Within DFT-r2SCAN, Ca3AgRuO6 (space group R-3c) is found to have a unit cell volume (hexagonal axes) of 838.2 Å³ and a number of formula units Z of 6. NbMoAl10 (space group No. 149) was studied in PET-OMat-S (machine-learned potential), where its volume of the unit cell (Z = 1) equals 189.7 Å³. Ni3Ag4 (space group No. 139) was studied in EAM (force field), where its cell volume V equals 208.4 Å³ and its number of formula units Z equals 2. Within OFR2, marcasite-type ruthenium dinitride is found to have a cell volume V of 53.52 Å³ and a number of formula units Z of 2. Within DFT-PBE, PtCdPb (space group P-43m) is found to have a cell volume (Z = 4) of 292.3 Å³ and a volume per atom of 24.36 Å³. Within PBE+D4, CuAu-ordered InGaP2 (space group No. 115) is found to have a unit cell volume (4 atoms) of 90.71 Å³. Mg2Sn5 (space group P4/mbm) was studied in PET-MAD-S 1.6 (machine-learned potential), where its cell volume V (Z = 2) equals 351.8 Å³ and its volume per atom equals 25.13 Å³. Within DFT-PBEsol, Mg3P2 (space group P-3m1) is found to have a unit cell volume of 96.02 Å³ and a number of formula units Z of 1. Within DFT (LDA), Cu2SiS3 (space group No. 36) is found to have a conventional cell volume of 399.7 Å³ and a number of atoms in the cell of 24. HfZrTiPtAu2Al3 (space group No. 6) was studied in PET-OMAD-S (machine-learned potential), where its volume of the conventional unit cell (9 atoms) equals 155.5 Å³ and its volume per atom equals 17.28 Å³. Within DFT-PBEsol, tetragonal BaTiO3 (space group P4mm) is found to have a unit cell volume of 63.27 Å³ and a number of formula units Z of 1. Cd3FeGe2O8 (space group No. 26) was studied in PBE+U, where its conventional cell volume (28 atoms) equals 384.7 Å³. La2PdNiSb2 (space group No. 187) was studied in AM05, where its volume of the unit cell equals 142.6 Å³ and its number of formula units Z equals 1. Pd3Rh (space group No. 221) was studied in DFT-PBEsol, where its cell volume (Z = 1) equals 57.04 Å³ and its volume per atom equals 14.26 Å³. TaAu5 (space group No. 38) was studied in DFT-r2SCAN, where its unit cell volume equals 209.4 Å³ and its number of formula units Z equals 2. Within DFT-PBEsol, Si7Ge (space group No. 215) is found to have a unit-cell volume of 163.3 Å³, a number of formula units Z of 1 and a volume per atom of 20.41 Å³. MgTl2SiSe4 (space group No. 121) was studied in DFT (LDA), where its unit cell volume (16 atoms) equals 391.0 Å³. Sn3Si3N8 (space group No. 174) was studied in PET-MAD-S 1.6 (machine-learned potential), where its unit cell volume equals 183.9 Å³ and its number of atoms in the cell equals 14. Within SevenNet-l3i5 (machine-learned potential), PbCuF4 (space group No. 12) is found to have a unit cell volume of 192.2 Å³ and a number of formula units Z of 2. rhombohedral aluminum carbide (space group No. 166) was studied in PET-OMat-S (machine-learned potential), where its unit-cell volume (hexagonal axes) equals 244.7 Å³ and its number of formula units Z equals 3. Hf4Al2CN (space group No. 164) was studied in DFT-PBE, where its unit cell volume equals 128.9 Å³ and its number of atoms in the cell equals 8. TiVMoPt (space group F-43m) was studied in DFT (LDA), where its cell volume V (16 atoms) equals 227.2 Å³. K3Pa2PuSe6 (space group C2/m) was studied in r²SCAN+rVV10, where its unit cell volume (Z = 2) equals 702.0 Å³ and its volume per atom equals 29.25 Å³. NbNi3 (space group Pmmn) was studied in DFT-PBEsol, where its conventional cell volume equals 95.20 Å³ and its number of atoms in the cell equals 8.